DFT results

compound & space group & theory & amount by which the random phase approximation underestimates the cohesive energy [eV atom⁻¹] \\
\hline
CaC2-II & C2/c & derived from diffusion Monte Carlo on cohesion (with LDA's fixed nodes) and from the RPA on formation and cohesion (on r²SCAN's orbitals) & 0.39 \\